First-principles data

crystal, symmetry, theory, real part of the refractive index at 589 nm with the electric field perpendicular to c, refractive index for 589 nm light polarised parallel to the c-axis
Cl7Cs2KPb2, #139, r2SCAN shifted to the HSE06 gap + SOC, 2.10, 1.95